α-NaFeO2-type potassium bismuth sulfide (KBiS2) by DFT-PBEsol → entropy (298.15 K) 151.96 J/(mol K)
B2 WMo by DFT-PBEsol → average linear thermal expansion coefficient at 300 K 4.715 ppm/K, mode-averaged Grüneisen parameter at T = 300 K 1.703, Cp (300 K) 47.70 J/(mol K), entropy (298.15 K) 61.28 J/(mol K)